Computed values

cesium lithium calcium bromide (Cs2LiCaBr5) (Cmc2_1) was studied in HSE, where its computed least direct gap equals 5.54 eV, its computed band gap with spin-orbit coupling equals 5.42 eV and its computed least direct gap with spin-orbit coupling equals 5.42 eV.
Within SCAN+rVV10, lead zirconium sulfide (PbZrS3) (Pm-3m) is found to have an onset of strong absorption (10 per μm) of 1.695 eV, a reflectance at 589 nm of 47.44 %, a refractive index at 589 nm of 4.653, an extinction coefficient at 589 nm of 1.859, a refractive index at 193 nm of 1.091 and an extinction coefficient at 193 nm of 1.320.
Within r2SCAN+rVV10, a bilayer with WTe2 on top of HfS2 (remark: unreliable, as it has next to no gap) is found to have a binding energy of 15.89 meV/Å², a spacing of 3.601 Å and an interface dipole of -0.19 eV.
MnPd7Sb2Te2 (I4/mmm) was studied in r²SCAN, where its sizes of spin moments (with spin-orbit coupling, Mn) equals 4.21 μB and its net spin moment (with spin-orbit coupling) equals 4.41 μB per formula unit.
sodium zinc phosphide (NaZnP) (P4/nmm) was studied in r²SCAN, where its bulk modulus equals 49 GPa.
Within r²SCAN, RhPdPt2 (P4/mmm) is found to have a site moments (Rh) of 1.10 μB, a site moments (Pd) of 0.32 μB and a site moments (Pt) of 0.39 μB.
Tl vacancy in Tl3Cu3Ta2S8 (C2) (site 2a at 0 0 0) was studied in HSE, where its transition level above valence band (0/-1) equals 0.07 eV and its transition level below conduction band (0/-1) equals 2.55 eV.
Within r2SCAN+rVV10, potassium thallium neodymium bromide (KTl2NdBr6) (R3) is found to have a hole mass (in the ab plane) of 3.0 m_e and a hole mass (along c) of 18 m_e.
Within r2SCAN+rVV10, YIn2GaI6 (R3) is found to have a volume of 42.1 Å³/atom.
calcium bismuth copper sulfide (CaBiCuS3) (P2_1/m) was studied in r²SCAN, where its nearest neighbours (Cu–S) equals 2.38 Å, its nearest neighbours (Bi–S) equals 2.81 Å and its nearest neighbours (Ca–S) equals 2.92 Å.
Pb3O(OH)2I2 (C2/m) was studied in r2SCAN shifted to the HSE06 gap, where its onset of direct absorption at 1 per μm equals 3.46 eV, its computed onset above band gap equals 0.30 eV, its onset of direct absorption at 10 per μm equals 4.00 eV, its direct absorption at 589 nm equals 0.00 per μm and its efficiency of an ideal solar cell 0.5 μm thick by direct absorption equals 1.3 %.
dysprosium oxysulfide (Dy2O2S) (P-3m1) (at 600 K) was studied in r²SCAN, where its median free path (heat carriers) equals 28 nm, its median speed (heat carriers) equals 2.6 km/s and its median lifetime (heat carriers) equals 10 ps.
Within r2SCAN+U, NaCeVF6 (P-31c) is found to have an energy above hull of 113 meV/atom and a density of 4.14 g/cm³.
Within HSE, the B–Si complex (BSi–SiHf) in hafnium silicate (HfSiO4) (I4_1/amd) (remark: the host may rearrange around B_Si–Si_Hf(+2)) is found to have a binding energy (positive if they attract) (B_Si(+1) + Si_Hf(+1) → B_Si–Si_Hf(+2)) of 1.19 eV.
intermetallic ThCu2In (P6_3/mmc) was studied in r²SCAN, where its states at the Fermi level equals 0.58 per eV per atom.
Within r2SCAN+rVV10 shifted to the HSE06 gap, K2MnZr2S6 (C2/m) is found to have a refractive index at 589 nm (perpendicular to the ab plane) of 2.33, a refractive index at 589 nm (along a) of 2.82 and a refractive index at 589 nm (along b) of 2.88.
Within r²SCAN, a (100) slab of nickel antimony sulfide (NiSbS) (P2_13) (SbS-terminated, with Ni beneath) is found to have a tensile surface stress averaged over directions of 2.2 N/m.
Within r²SCAN, intermetallic Sr8Au2Sn (C2/m) is found to have an energy of formation of -0.43 eV/atom.
beta-thulium disilicate (at 600 K) was studied in r²SCAN, where its frequency below which heat is carried in 100 nm grains (50%) equals 76 cm-1 and its frequency below which heat is carried in 100 nm grains (90%) equals 415 cm-1.
niobium sulfide (Nb3S4) (P6_3/m) was studied in rSCAN, where its density of states within about 0.4 eV of the Fermi level equals 0.424 states/eV per atom.
Within r2SCAN+rVV10, hafnium iron arsenide (HfFe3As4) (P-3m1) is found to have an energy of formation of -0.35 eV/atom.
Within r²SCAN, scandium magnesium carbide (Sc8MgC4) (C2/m) is found to have an electrons per atom (filled shells, Sc 3d) of 1.8, a band centre from the Fermi level (filled shells, Sc 3d) of -1.90 eV, an electrons per atom (filled shells, C 2p) of 3.6 and a band centre from the Fermi level (filled shells, C 2p) of -2.47 eV.
ordered Sn0.1Ge0.9 (Cm) was studied in GFN1-xTB (tight binding), where its density of states within about 0.2 eV of the Fermi level equals 0.025 states/eV per atom.
Cs2HoYSe4 (P2/m) was studied in r2SCAN+rVV10, where its nearest neighbours (Ho–Se) equals 2.87 Å, its nearest neighbours (Y–Se) equals 2.88 Å and its nearest neighbours (Cs–Se) equals 3.55 Å.